Calculated properties

Zn2BiSbO6 (R-3, rhombohedral), Se_O center, 1-in-18 replacement by HSE06 → substitution energy 2.3 eV
RbLiCrO4 (P63, hexagonal), Pt_Li center, 1-in-6 replacement by r2SCAN+rVV10 → substitution energy 5.1 eV